Calculated properties

According to r²SCAN+U, Al₄Pu₄O₁₁ (No. 6) has an E_above_hull of 46 meV per atom and a mass density of 9.93 g/cm³.